DFT results

Formula, Space group, Functional, Result
tetragonal GaZn4Ti5, "P4/mmm, no. 123", DFT (r2SCAN), shear modulus G 70.1 GPa; modulus of elasticity 175 GPa; Poisson's coefficient ν 0.25; calculated density 6.15 g/cc; hydrostatic bulk modulus 117 GPa; elastic anisotropy (universal index) 1.0
Ac4AsS3, I4/mmm, DFT (r2SCAN), shear modulus G 39 GPa; modulus of elasticity 99 GPa
tetragonal PrOBr, "P4/nmm, no. 129", DFT (r2SCAN), shear modulus G 23.1 GPa; modulus of elasticity 56.3 GPa; Poisson's coefficient ν 0.22; calculated density 6.06 g/cc; hydrostatic bulk modulus 11.4 GPa; elastic anisotropy (universal index) 15
rhombohedral In3ScCu6Lu2O12, "R-3, no. 148", r²SCAN+U, shear modulus G 40 GPa; modulus of elasticity 109 GPa
Ac4GeTe3, Cmmm, DFT (LDA), shear modulus G 29 GPa; modulus of elasticity 75 GPa
rhombohedral In7S10, "R32, no. 155", r²SCAN+rVV10, shear modulus G 13.5 GPa; modulus of elasticity 33.5 GPa; Poisson's coefficient ν 0.24; calculated density 4.18 g/cc; hydrostatic bulk modulus 20.4 GPa; elastic anisotropy (universal index) 0.38
tetragonal UNa2O4, "P4/mmm, no. 123", r²SCAN+rVV10, shear modulus G 20 GPa; modulus of elasticity 52 GPa
monoclinic InTeO3Br, "P2_1/c, no. 14", r²SCAN+rVV10, shear modulus G 27.5 GPa; modulus of elasticity 67.8 GPa; Poisson's coefficient ν 0.23; calculated density 5.95 g/cc; hydrostatic bulk modulus 37.9 GPa; elastic anisotropy (universal index) 2.4
trigonal RhMnTeO6, "P-31c, no. 163", r²SCAN+U, shear modulus G 51.9 GPa; modulus of elasticity 136 GPa; Poisson's coefficient ν 0.31; calculated density 6.21 g/cc; hydrostatic bulk modulus 107 GPa; elastic anisotropy (universal index) 1.7
CaIn4SnS8, R3m, r²SCAN+rVV10, shear modulus G 9.8 GPa; modulus of elasticity 27.9 GPa; Poisson's coefficient ν 0.43; calculated density 4.20 g/cc; hydrostatic bulk modulus 63.4 GPa; elastic anisotropy (universal index) 3.6
tetragonal Co4Fe2MnNb, "I4/mmm, no. 139", DFT (r2SCAN), shear modulus G 107 GPa; modulus of elasticity 269 GPa
hexagonal SnRhMg, "P-62m, no. 189", DFT (r2SCAN), shear modulus G 39.8 GPa; modulus of elasticity 106 GPa; Poisson's coefficient ν 0.33; calculated density 7.55 g/cc; hydrostatic bulk modulus 98.6 GPa; elastic anisotropy (universal index) 0.77
monoclinic TiMnCa2O6, "P2_1/c, no. 14", r²SCAN+U, shear modulus G 114 GPa; modulus of elasticity 287 GPa; Poisson's coefficient ν 0.25; calculated density 4.32 g/cc; hydrostatic bulk modulus 194 GPa; elastic anisotropy (universal index) 0.05
tetragonal GaCuTeO6, "P4_2nm, no. 102", r²SCAN+U, shear modulus G 105 GPa; modulus of elasticity 269 GPa
Ca3VO6, Cmc21, DFT (r2SCAN), shear modulus G 36 GPa; modulus of elasticity 93 GPa
tetragonal PdCoN, "P4/mmm, no. 123", DFT (r2SCAN), shear modulus G 60 GPa; modulus of elasticity 165 GPa
NbFeB2, Pnma, DFT (r2SCAN), shear modulus G 154 GPa; modulus of elasticity 376 GPa
orthorhombic UPt3Rb2Se6, "Fmmm, no. 69", r²SCAN+rVV10, shear modulus G 11.7 GPa; modulus of elasticity 30.7 GPa; Poisson's coefficient ν 0.32; calculated density 7.47 g/cc; hydrostatic bulk modulus 24.4 GPa; elastic anisotropy (universal index) 1.2
orthorhombic Y2GeO5, "Pnma, no. 62", DFT (r2SCAN), shear modulus G 78 GPa; modulus of elasticity 200 GPa
trigonal Zr3Li2N4, "P-3m1, no. 164", DFT (r2SCAN), shear modulus G 117 GPa; modulus of elasticity 287 GPa
orthorhombic IrZrSc, "Pnma, no. 62", DFT (r2SCAN), shear modulus G 35.1 GPa; modulus of elasticity 96.0 GPa; Poisson's coefficient ν 0.37; calculated density 8.93 g/cc; hydrostatic bulk modulus 119 GPa; elastic anisotropy (universal index) 0.14
Rh2Cd5, Pbam, DFT (r2SCAN), shear modulus G 35.0 GPa; modulus of elasticity 94.5 GPa; Poisson's coefficient ν 0.35; calculated density 9.65 g/cc; hydrostatic bulk modulus 104 GPa; elastic anisotropy (universal index) 0.21
CrMnB3, Cmcm, DFT (r2SCAN), shear modulus G 202 GPa; modulus of elasticity 470 GPa
B2 RhGa, Pm-3m, DFT (r2SCAN), shear modulus G 77.2 GPa; modulus of elasticity 206 GPa; Poisson's coefficient ν 0.34; calculated density 10.6 g/cc; hydrostatic bulk modulus 211 GPa; elastic anisotropy (universal index) 0.01
tetragonal SnHf8, "I4/mmm, no. 139", DFT (r2SCAN), shear modulus G 49.6 GPa; modulus of elasticity 128 GPa; Poisson's coefficient ν 0.30; calculated density 12.9 g/cc; hydrostatic bulk modulus 104 GPa; elastic anisotropy (universal index) 2.6
hexagonal NiWP, "P-62m, no. 189", DFT (r2SCAN), shear modulus G 92.1 GPa; modulus of elasticity 248 GPa; Poisson's coefficient ν 0.35; calculated density 12.4 g/cc; hydrostatic bulk modulus 270 GPa; elastic anisotropy (universal index) 0.08
monoclinic KB21H18, "C2, no. 5", DFT (r2SCAN), shear modulus G 4.7 GPa; modulus of elasticity 12.1 GPa; Poisson's coefficient ν 0.29; calculated density 1.25 g/cc; hydrostatic bulk modulus 9.4 GPa; elastic anisotropy (universal index) 1.4
tetragonal Pt5Rh4, "I4/mmm, no. 139", DFT (r2SCAN), shear modulus G 102 GPa; modulus of elasticity 268 GPa; Poisson's coefficient ν 0.32; calculated density 17.4 g/cc; hydrostatic bulk modulus 244 GPa; elastic anisotropy (universal index) 0.37
Ta3Nb, Cmcm, DFT (r2SCAN), shear modulus G 58.2 GPa; modulus of elasticity 159 GPa; Poisson's coefficient ν 0.36; calculated density 14.6 g/cc; hydrostatic bulk modulus 196 GPa; elastic anisotropy (universal index) 0.01
orthorhombic ScAsTe, "Pnma, no. 62", r²SCAN+D4, shear modulus G 50 GPa; modulus of elasticity 123 GPa
monoclinic TaGaO4, "C2/m, no. 12", DFT (r2SCAN), shear modulus G 71.2 GPa; modulus of elasticity 191 GPa; Poisson's coefficient ν 0.34; calculated density 7.01 g/cc; hydrostatic bulk modulus 197 GPa; elastic anisotropy (universal index) 0.37
CaLaIr4, F-43m, DFT (r2SCAN), shear modulus G 56.1 GPa; modulus of elasticity 153 GPa; Poisson's coefficient ν 0.36; calculated density 14.2 g/cc; hydrostatic bulk modulus 184 GPa; elastic anisotropy (universal index) 0.17